First-principles data

Ge$_2$SbO$_6$ (C2/c) by r2SCAN meta-GGA → stiffness matrix element C$_{11}$ 110 GPa, stiffness matrix element C$_{12}$ 41.7 GPa, stiffness matrix element C$_{13}$ 12.1 GPa, stiffness matrix element C$_{22}$ 117 GPa, stiffness matrix element C$_{23}$ 38.9 GPa, stiffness matrix element C$_{33}$ 127 GPa
ScNiIrZn (Pmmm) by r2SCAN meta-GGA → stiffness matrix element C$_{44}$ 101 GPa, stiffness matrix element C$_{55}$ 93.1 GPa, stiffness matrix element C$_{66}$ 79.9 GPa
tetragonal Ir2NbTiLa (I-4m2) by r2SCAN meta-GGA → stiffness matrix element C$_{11}$ 238 GPa, stiffness matrix element C$_{12}$ 114 GPa, stiffness matrix element C$_{13}$ 116 GPa, stiffness matrix element C$_{33}$ 202 GPa, stiffness matrix element C$_{44}$ 34.0 GPa, stiffness matrix element C$_{66}$ 64.5 GPa
Cu$_3$O$_4$ (Ibam) by r2SCAN meta-GGA → stiffness matrix element C$_{44}$ 38.8 GPa, stiffness matrix element C$_{55}$ 66.3 GPa, stiffness matrix element C$_{66}$ 62.0 GPa
Y$_2$MgS$_4$ (Pnma) by r2SCAN meta-GGA → stiffness matrix element C$_{11}$ 91.4 GPa, stiffness matrix element C$_{12}$ 45.3 GPa, stiffness matrix element C$_{13}$ 48.0 GPa, stiffness matrix element C$_{22}$ 105 GPa, stiffness matrix element C$_{23}$ 48.7 GPa, stiffness matrix element C$_{33}$ 123 GPa
Sc$_8$As$_4$Se$_3$ (C2/m) by r2SCAN meta-GGA → stiffness matrix element C$_{11}$ 188 GPa, stiffness matrix element C$_{12}$ 28.5 GPa, stiffness matrix element C$_{13}$ 30.3 GPa, stiffness matrix element C$_{22}$ 183 GPa, stiffness matrix element C$_{23}$ 32.3 GPa, stiffness matrix element C$_{33}$ 182 GPa
LaCoGaN (P4/nmm) by r2SCAN meta-GGA → stiffness matrix element C$_{11}$ 190 GPa, stiffness matrix element C$_{12}$ 53.8 GPa, stiffness matrix element C$_{13}$ 100 GPa, stiffness matrix element C$_{33}$ 223 GPa, stiffness matrix element C$_{44}$ 56.4 GPa, stiffness matrix element C$_{66}$ 46.2 GPa
CaIrAuGa$_2$ (P4/nmm) by r2SCAN meta-GGA → stiffness matrix element C$_{11}$ 133 GPa, stiffness matrix element C$_{12}$ 75.1 GPa, stiffness matrix element C$_{13}$ 106 GPa, stiffness matrix element C$_{33}$ 138 GPa, stiffness matrix element C$_{44}$ 23.9 GPa, stiffness matrix element C$_{66}$ 8.8 GPa
Al$_2$(CN$_2$)$_3$ (R$\bar{3}$c) by r2SCAN meta-GGA → stiffness matrix element C$_{11}$ 150 GPa, stiffness matrix element C$_{12}$ 48.8 GPa, stiffness matrix element C$_{13}$ 48.9 GPa, stiffness matrix element C$_{33}$ 579 GPa, stiffness matrix element C$_{44}$ 31.3 GPa, stiffness matrix element C$_{14}$ -1.5 GPa
ZnGa3 (Cmmm) by r2SCAN meta-GGA → stiffness matrix element C$_{44}$ 6.8 GPa, stiffness matrix element C$_{55}$ 10.3 GPa, stiffness matrix element C$_{66}$ 5.3 GPa
Zn(BF$_4$)F (C2/c) by r2SCAN meta-GGA → stiffness matrix element C$_{11}$ 98.5 GPa, stiffness matrix element C$_{12}$ 8.9 GPa, stiffness matrix element C$_{13}$ 45.8 GPa, stiffness matrix element C$_{22}$ 29.2 GPa, stiffness matrix element C$_{23}$ 14.8 GPa, stiffness matrix element C$_{33}$ 98.0 GPa
TiTa$_2$B$_2$ (P4/mbm) by r2SCAN meta-GGA → stiffness matrix element C$_{11}$ 487 GPa, stiffness matrix element C$_{12}$ 106 GPa, stiffness matrix element C$_{13}$ 151 GPa, stiffness matrix element C$_{33}$ 430 GPa, stiffness matrix element C$_{44}$ 204 GPa, stiffness matrix element C$_{66}$ 158 GPa
MgPt3(SO4)6 (R3) by r²SCAN and HSE06 → stiffness matrix element C$_{15}$ 1.6 GPa
YScAu$_4$Ga$_2$ (R$\bar{3}$m) by r2SCAN meta-GGA → stiffness matrix element C$_{11}$ 140 GPa, stiffness matrix element C$_{12}$ 102 GPa, stiffness matrix element C$_{13}$ 96.4 GPa, stiffness matrix element C$_{33}$ 104 GPa, stiffness matrix element C$_{44}$ 12.6 GPa, stiffness matrix element C$_{14}$ -8.6 GPa
SrIn$_2$F$_8$ (C2/m) by r2SCAN meta-GGA → stiffness matrix element C$_{46}$ -11.9 GPa
Tl$_2$(IO$_3$)$_3$ (P$\bar{1}$) by r2SCAN meta-GGA → stiffness matrix element C$_{24}$ 2.1 GPa, stiffness matrix element C$_{25}$ -2.5 GPa, stiffness matrix element C$_{26}$ 1.9 GPa, stiffness matrix element C$_{34}$ 1.4 GPa, stiffness matrix element C$_{35}$ 2.1 GPa, stiffness matrix element C$_{36}$ 6.1 GPa
Mn2SiSe4 (Pnma) by r2SCAN meta-GGA → stiffness matrix element C$_{44}$ 24.0 GPa, stiffness matrix element C$_{55}$ 22.0 GPa, stiffness matrix element C$_{66}$ 23.9 GPa
Pt$_2$AuZn$_3$ (P4/mmm) by r2SCAN meta-GGA → stiffness matrix element C$_{11}$ 248 GPa, stiffness matrix element C$_{12}$ 126 GPa, stiffness matrix element C$_{13}$ 147 GPa, stiffness matrix element C$_{33}$ 191 GPa, stiffness matrix element C$_{44}$ 55.7 GPa, stiffness matrix element C$_{66}$ 51.6 GPa
SrNiRhCu (R3m) by r2SCAN meta-GGA → stiffness matrix element C$_{11}$ 194 GPa, stiffness matrix element C$_{12}$ 73.7 GPa, stiffness matrix element C$_{13}$ 22.8 GPa, stiffness matrix element C$_{33}$ 124 GPa, stiffness matrix element C$_{44}$ 12.8 GPa, stiffness matrix element C$_{14}$ 5.6 GPa
Sc$_6$Co$_2$Rh (Immm) by r2SCAN meta-GGA → stiffness matrix element C$_{44}$ 31.7 GPa, stiffness matrix element C$_{55}$ 31.2 GPa, stiffness matrix element C$_{66}$ 34.5 GPa
beta-Ti$_2$Se by r2SCAN meta-GGA → stiffness matrix element C$_{44}$ 89.0 GPa, stiffness matrix element C$_{55}$ 76.4 GPa, stiffness matrix element C$_{66}$ 93.1 GPa
BaC$_2$S$_2$O$_6$F$_6$ (C2/c) by r²SCAN+rVV10 → stiffness matrix element C$_{44}$ 12.1 GPa, stiffness matrix element C$_{55}$ 7.8 GPa, stiffness matrix element C$_{66}$ 6.9 GPa, stiffness matrix element C$_{15}$ -3.3 GPa, stiffness matrix element C$_{25}$ -1.2 GPa, stiffness matrix element C$_{35}$ -7.1 GPa
Mg$_5$Ga$_4$ (C2/m) by r2SCAN meta-GGA → stiffness matrix element C$_{46}$ 2.0 GPa
Mg$_4$Pd$_5$Zn (P4/mmm) by r2SCAN meta-GGA → stiffness matrix element C$_{11}$ 155 GPa, stiffness matrix element C$_{12}$ 78.5 GPa, stiffness matrix element C$_{13}$ 105 GPa, stiffness matrix element C$_{33}$ 128 GPa, stiffness matrix element C$_{44}$ 70.6 GPa, stiffness matrix element C$_{66}$ 51.4 GPa